Calculated properties

AgBrF5 (P-1) by r²SCAN+D4 -> total magnetic moment 0.00 μB/formula unit
Nb2MoOs (Fm-3m) by r2SCAN -> net moment 0.00 μB/formula unit
orthorhombic CaRhSi3 (Cmmm, no. 65) by r2SCAN -> net moment 0.00 μB per formula unit
cubic Hf3InB (Pm-3m, no. 221) by r2SCAN -> net magnetic moment per formula unit 0.00 μB
Bi2O2(SO4) (C2/c) by r2SCAN -> net moment 0.00 μB/formula unit
cubic Ti3PbO (Pm-3m, no. 221) by MS-B86bl (remark: another spin order may be lower) -> total magnetic moment 3.81 μB/formula unit
MgVS2 (C2/m) by PBEsol+SOC -> magnetic moment 0.00 μB per formula unit
orthorhombic Sc7Pd39BeSn8Si (Imm2, no. 44) by PBEsol -> total spin moment 0.00 μB per formula unit
tetragonal CsLi5S3 (P4/nmm, no. 129) by PBE -> net moment 0.00 μB per formula unit
trigonal Sc2SCl2 (P-3m1, no. 164) by r2SCAN -> magnetic moment 0.00 μB per formula unit
monoclinic Li4CrF6 (P21/c, no. 14) by r²SCAN+U -> magnetic moment 0.00 μB per formula unit
triclinic Tl2GeS3 (P-1, no. 2) by r2SCAN -> magnetic moment per formula unit 0.00 μB
MgBeTe2 (P3) by r²SCAN+rVV10 -> net moment 0.00 μB per formula unit
orthorhombic V4AlSn (Cmmm, no. 65) by LDA -> total magnetic moment per formula unit 0.00 μB
U8P3S4 (R-3m) by r2SCAN (remark: the magnetic order is undecided) -> total magnetic moment 23.31 μB per formula unit
hexagonal LaRh3B2 (P6/mmm, no. 191) by r2SCAN -> net magnetic moment 0.00 μB/formula unit
monoclinic AgSbO3 (C2/m, no. 12) by r2SCAN -> total magnetic moment 0.00 μB per formula unit
Fe2SnCl8 (C2/m) by r²SCAN+U+rVV10 -> magnetic moment per formula unit 0.00 μB
hexagonal LaGd3Cd12 (P-6m2, no. 187) by r2SCAN (remark: another spin order may be lower) -> net magnetic moment per formula unit 22.44 μB
tetragonal Fe5B2Si (I4/mcm, no. 140) by PBE -> net magnetic moment per formula unit 8.92 μB
tetragonal InPaV2O8 (I-4, no. 82) by r2SCAN -> magnetic moment 2.00 μB/formula unit
rhombohedral GdNiO2 (R-3m, no. 166) by PBEsol+SOC (remark: another spin order may be lower) -> total spin moment 5.97 μB/formula unit
TlBiF4 (P21) by r2SCAN -> magnetic moment per formula unit 0.00 μB
Co7RhNi2 (P3m1) by r2SCAN (remark: another spin order may be lower) -> total magnetic moment 14.69 μB/formula unit